Simulation summary

We ran r2SCAN on orthorhombic copper scandium technetium sulfide CuScTcS4 [Imm2] and found that its maximum local moment m_max is 1.39 μB, its net magnetization is 0.00 T and its ferromagnetic stabilization energy relative to the lowest competing magnetic order is -92 meV per magnetic atom. We ran HSE06 on CrS [C2/c] and found that its maximum local moment m_max is 3.41 μB and its net magnetization is 0.00 T. Measurements on it find an ordered moment of 3.4 μB (for Cr, 77 K). We ran r²SCAN+U on monoclinic Co2Fe6V3O16(PO4) [C2] and found that its maximum local moment m_max is 3.93 μB, its net magnetization is 0.00 T and its ferromagnetic stabilization energy relative to the lowest competing magnetic order is -73 meV per magnetic atom. When orthorhombic NiAl5O6(OH)6 [Pmn21] is calculated with r²SCAN+U (remark: the magnetic order is undecided), the maximum local moment m_max is 0.99 μB, the net magnetization is 0.07 T and the ferromagnetic stabilization energy relative to the lowest competing magnetic order is 0.0 meV per magnetic atom. When tetragonal intermetallic NbV4Ga3 [P4/mmm] is calculated with r2SCAN, the maximum local moment m_max is 2.02 μB, the net magnetization is 0.00 T, the absolute DOS spin polarization at EF is 0.00 % and the ferromagnetic stabilization energy relative to the lowest competing magnetic order is -224 meV per magnetic atom. When Sr2CrTaO6 [Fm-3m] is calculated with HSE06, the maximum local moment m_max is 2.40 μB, the net magnetization is 0.00 T and the ferromagnetic stabilization energy relative to the lowest competing magnetic order is -19 meV per magnetic atom. When trigonal intermetallic Ti2WCo9 [P-3m1] is calculated with r2SCAN, the maximum local moment m_max is 1.12 μB, the net magnetization is 0.55 T and the absolute DOS spin polarization at EF is 93 %. When tetragonal intermetallic TiV3 [P4/nmm] is calculated with r2SCAN, the maximum local moment m_max is 1.72 μB, the net magnetization is 0.00 T, the absolute DOS spin polarization at EF is 0.00 % and the ferromagnetic stabilization energy relative to the lowest competing magnetic order is -62 meV per magnetic atom.